Computed values

crystal	symmetry	case	method	remark	result
WMnCo2	P4/mmm	-	r²SCAN with spin–orbit coupling	-	magnetic anisotropy constant 5.53 MJ/m³; magnetic anisotropy energy 0.59 meV per magnetic atom; magnetic anisotropy field 9.1 T; magnetic hardness parameter 1.72; bound on the energy product 466 kJ/m³; spin magnetisation 1.53 T
tetragonal Nb1 Ni2 Si2	I4/mmm, No. 139	-	LDA	-	lowest optical phonon at the zone centre (negative if imaginary) 164.4 cm⁻¹
orthorhombic Ge1 Hf2 O8 Sn1	Cmm2, No. 35	-	r2SCAN	without LO-TO splitting	highest zone-center phonon 803 cm-1
orthorhombic Ir1 Lu1 Si1	Pnma, No. 62	electrons	r²SCAN with spin–orbit coupling	The undoped crystal's own electrons and holes change the coefficient by 10 μV/K or more up to 10²¹ per cm³ at 300 K, up to 10²¹ at 600 K and up to 10²¹ at 900 K, and the second set's often at heavier doping and lower temperature too. Those values hang on the overlap, and on giving electrons and holes the same relaxation time. HSE06 gives these bands no gap	highest power factor over relaxation time (300 K) 0.36 ×10¹⁰ W/(m K² s); highest power factor over relaxation time (600 K) 1.1 ×10¹⁰ W/(m K² s); highest power factor over relaxation time (900 K) 1.8 ×10¹⁰ W/(m K² s)
Co5Ga6	Immm	-	PBEsol	-	formation energy -0.33 eV/atom
amorphous Co55Fe31B14	-	-	r2SCAN	a learned potential made the glass	density 8.11 g/cm³
hexagonal As2 Ca1 Sr1	P-62m, No. 189	T/K = 600	r²SCAN+rVV10	-	frequency below which heat is carried in 100 nm grains (50%) 58 cm-1; frequency below which heat is carried in 100 nm grains (90%) 109 cm-1
andalusite-type Al2GeO5(101) slab	-	O-terminated, with O and AlGe beneath	r2SCAN	-	filled surface states above valence top 0.22 eV; empty surface states below conduction bottom 0.11 eV; tensile surface stress averaged over directions 0.4 N/m
monoclinic Ag2 As2 Au1 K3	C2/m, No. 12	-	PBEsol	-	hole mass (harmonic mean over directions) 0.395 m_e
Ba2CaBi2CuF14	C2/c	-	r2SCAN	has imaginary modes; without LO-TO splitting	highest zone-center phonon 475 cm-1
CdTe/Hg0.25Cd0.75S0.0625Te0.9375 on CdTe(001)	-	-	HSE06 with spin–orbit coupling	-	electron barrier from the first layer into the second -0.405 eV; hole barrier from the first layer into the second -0.117 eV; theoretical first layer's gap 1.266 eV; theoretical second layer's gap 0.745 eV
tetragonal Au2 Rb5 Te1	I4/mcm, No. 140	-	r2SCAN	-	states at the Fermi level 0.62 per eV per atom